crystal	space group	functional	result
ZrTi₂Rh₃	P4/mmm	r²SCAN	E_above_hull 28 meV per atom; E_coh per atom 6.06 eV atom⁻¹; electronic density of states at the Fermi level N(E_F) 0.67 per eV per atom; unrenormalized Sommerfeld coefficient γ_0 9.48 mJ/(mol K²); density 8.75 g cm⁻³
Ba₄In₅Bi₆	Cmc2₁	r2SCAN+rVV10	E_above_hull 61 meV per atom; E_coh per atom 3.11 eV atom⁻¹; electronic density of states at the Fermi level N(E_F) 0.33 per eV per atom; unrenormalized Sommerfeld coefficient γ_0 11.9 mJ/(mol K²); density 7.21 g cm⁻³; spin-orbit-corrected formation energy per atom -0.607 eV atom⁻¹